{"formula": "NaCl-type GdAs", "xc": "optB88-vdW", "cell volume [Å³]": 203.8, "number of formula units Z": 4}
{"formula": "ZrSnSSe3", "sg": "Cm, No. 8", "xc": "HSE06+D3(BJ)", "conventional cell volume (12 atoms) [Å³]": 283.5}
{"formula": "Ag2AlGaS2Te2", "sg": "C2, No. 5", "xc": "HSE06 hybrid DFT", "unit-cell volume (16 atoms) [Å³]": 414.5}
{"formula": "Cu2GaN2I", "sg": "I-4m2, No. 119", "xc": "BLYP", "volume of the unit cell (12 atoms) [Å³]": 182.6}
{"formula": "CuS", "sg": "C2/c, No. 15", "xc": "DFT (PBEsol)", "unit cell volume [Å³]": 125.0, "number of atoms in the cell": 8}
{"formula": "FePt3Ni12", "sg": "P4/mmm, No. 123", "xc": "MACE-MPA-0 (machine-learned potential)", "unit cell volume (Z = 1) [Å³]": 191.5, "volume per atom [Å³]": 11.97}
{"formula": "VAgAl2", "sg": "P4/mmm, No. 123", "xc": "r2SCAN meta-GGA", "unit cell volume [Å³]": 60.84, "number of atoms in the cell": 4}
{"formula": "Nb2WVO8", "sg": "Cmmm, No. 65", "xc": "r2SCAN meta-GGA", "remark": "not the ground state", "unit cell volume [Å³]": 271.0, "number of atoms in the cell": 24, "volume per atom [Å³]": 11.29}
{"formula": "Rb3Nb2Br9", "sg": "P63/mmc", "xc": "r²SCAN+rVV10", "unit cell volume (28 atoms) [Å³]": 878.1, "volume per atom [Å³]": 31.36}
{"formula": "Cs2SnPbI6", "sg": "P4/mmm, No. 123", "xc": "DFT (PBEsol)", "unit cell volume (Z = 1) [Å³]": 476.5}
{"formula": "AlBN2", "sg": "P-6m2, No. 187", "xc": "DFT-LDA", "cell volume [Å³]": 42.28, "number of atoms in the cell": 4}
{"formula": "Ag23Cu(PO4)8", "sg": "I-4, No. 82", "xc": "HSEsol", "unit cell volume (Z = 2) [Å³]": 1686}
{"formula": "Bi2CdO4", "sg": "P2/c, No. 13", "xc": "r2SCAN meta-GGA", "conventional cell volume [Å³]": 246.3, "number of atoms in the cell": 14, "volume per atom [Å³]": 17.59}
{"formula": "CaMnPH", "sg": "P4/nmm, No. 129", "xc": "r2SCAN meta-GGA", "volume of the conventional unit cell [Å³]": 126.2, "number of atoms in the cell": 8}
{"formula": "Y2LuAlS6", "sg": "R3", "xc": "MACE-MPA-0 (machine-learned potential)", "unit cell volume (hexagonal axes, 30 atoms) [Å³]": 677.3}
{"formula": "FeGa2Al6", "sg": "P-62m, No. 189", "xc": "r2SCAN meta-GGA", "cell volume V (Z = 1) [Å³]": 138.9}